With r²SCAN, we obtain for orthorhombic Sr4Ag3Al (space group Pmm2) a convex hull distance ΔE_hull of 36 meV per atom, a cohesive energy E_c of 2.67 eV atom⁻¹, a Fermi-level density of states of 0.75 per eV per atom, an unrenormalized Sommerfeld coefficient γ_0 of 14.24 mJ/(mol K²) and a density ρ of 4.51 g/cc.
Calculations on orthorhombic Y2Ga3Sn (space group Pmm2) with r²SCAN yield a convex hull distance ΔE_hull of 69 meV per atom, a cohesive energy E_c of 4.01 eV atom⁻¹, a Fermi-level density of states of 0.30 per eV per atom, an unrenormalized Sommerfeld coefficient γ_0 of 4.26 mJ/(mol K²), a density ρ of 6.32 g/cc and a ΔH_f (incl. SOC) of -0.671 eV atom⁻¹.
Calculations on TiSe2 (space group P63mc) with PBEsol+DMFT yield a Sommerfeld coefficient γ of 2.271 mJ/(mol K²).
Calculations on trigonal Na2TiAlTe4 (space group P-3m1) (1 + 1 superlattice) with PBEsol+DMFT yield a Sommerfeld coefficient γ of 21.848 mJ/(mol K²).
Calculations on monoclinic La4Bi2SbP (space group P2/m) with r²SCAN+rVV10 yield a convex hull distance ΔE_hull of 41 meV per atom, a cohesive energy E_c of 4.99 eV atom⁻¹, a Fermi-level density of states of 0.09 per eV per atom, an unrenormalized Sommerfeld coefficient γ_0 of 1.68 mJ/(mol K²), a density ρ of 6.94 g/cc and a ΔH_f (incl. SOC) of -1.448 eV atom⁻¹.
With GGA-PBEsol, we obtain for orthorhombic W2Co (space group Fmmm) a lowest optical phonon frequency at Γ (imaginary shown as negative) of 97.48 1/cm, an orientation-averaged linear thermal expansion coefficient α_L(300 K) of 6.115 ppm/K, a Grüneisen γ(300 K) of 1.972, a constant-pressure heat capacity (Cp) at 300 K of 72.45 J/(mol K) and an entropy at 298.15 K of 98.22 J/(mol K).
Calculations on monoclinic La8IrAg2 (space group C2/m) with r²SCAN yield a convex hull distance ΔE_hull of 49 meV per atom, a cohesive energy E_c of 4.28 eV atom⁻¹, a Fermi-level density of states of 0.96 per eV per atom, an unrenormalized Sommerfeld coefficient γ_0 of 24.9 mJ/(mol K²), a density ρ of 7.40 g/cc and a ΔH_f (incl. SOC) of -0.251 eV atom⁻¹.
With r²SCAN+rVV10, we obtain for amorphous Al76B18Si6 oxide (remark: a learned potential made the glass) a vibrational entropy S_vib at 300 K of 1.50 k_B per atom and a zero-point energy (ZPE) of 99.4 meV per atom.
Calculations on monoclinic V3CoIr6 (space group P2_1/m) with r²SCAN yield a convex hull distance ΔE_hull of 58 meV per atom, a cohesive energy E_c of 6.61 eV atom⁻¹, a Fermi-level density of states of 0.57 per eV per atom, an unrenormalized Sommerfeld coefficient γ_0 of 13.5 mJ/(mol K²), a density ρ of 16.76 g/cc and a ΔH_f (incl. SOC) of -0.456 eV atom⁻¹.
Calculations on monoclinic WMo2NbO8 (space group P2/m) with PBEsol+DMFT yield a Sommerfeld coefficient γ of 24.76 mJ/(mol K²).
Calculations on Cu6Sn5 in which palladium replaces 2 of 12 copper atoms with r²SCAN yield a volume change on formation from the elements of -6.15 %, a formation energy of -0.142 eV/atom and a signed distance to the convex hull of competing phases (negative if stable) of 0.00103 eV/atom.
Calculations on tetragonal YCrCo6 (space group P4/mmm) with PBEsol+DMFT yield a Sommerfeld coefficient γ of 47.144 mJ/(mol K²).
Calculations on tetragonal LaAu4GaAl8 (space group I4/mmm) with r²SCAN yield a convex hull distance ΔE_hull of 0.0 meV per atom, a cohesive energy E_c of 4.10 eV atom⁻¹, a Fermi-level density of states of 0.27 per eV per atom, an unrenormalized Sommerfeld coefficient γ_0 of 9.0 mJ/(mol K²), a density ρ of 7.60 g/cc and a ΔH_f (incl. SOC) of -0.627 eV atom⁻¹.
Calculations on cubic Mn5Co24 (space group I-43m) with r²SCAN yield a convex hull distance ΔE_hull of 17 meV per atom, a cohesive energy E_c of 4.53 eV atom⁻¹, a Fermi-level density of states of 0.78 per eV per atom, an unrenormalized Sommerfeld coefficient γ_0 of 53.1 mJ/(mol K²) and a density ρ of 8.52 g/cc.
Calculations on monoclinic AuTa2S6 (space group C2/m) with r²SCAN+rVV10 yield a convex hull distance ΔE_hull of 20 meV per atom, a cohesive energy E_c of 5.17 eV atom⁻¹, a Fermi-level density of states of 0.24 per eV per atom, an unrenormalized Sommerfeld coefficient γ_0 of 5.04 mJ/(mol K²), a density ρ of 6.97 g/cc and a ΔH_f (incl. SOC) of -0.838 eV atom⁻¹.
Calculations on orthorhombic LiGaCl3 (space group Pnma) with r²SCAN yield a Cv (T = 50 K) of 40.5 J/(mol K), a Cv (T = 100 K) of 78.5 J/(mol K), a Cv (T = 200 K) of 107.5 J/(mol K), a Cv (T = 298 K) of 116.0 J/(mol K), a Cv (T = 600 K) of 122.5 J/(mol K) and a Cv (T = 1000 K) of 124.0 J/(mol K).